Computed values

With r2SCAN+rVV10, we obtain for BiS2 (C2/m) (at 300 K) a frequency below which phonons contribute 50% of κ_L of 32 cm-1 and a frequency below which phonons contribute 90% of κ_L of 145 cm-1.